r²SCAN run on (010)-oriented intermetallic Co2PdNi3 surface [C2/m], film thickness 11.4 Å finished: near-EF spin polarization = -69.08 %, largest local magnetic moment (spin contribution) = 2.173 Bohr magnetons
PBEsol run on LaRuZn, (10-10) film, about 12 Å thick (on the ordered crystal's own axes), with Pr for the outermost La finished: near-EF spin polarization = 53.51 %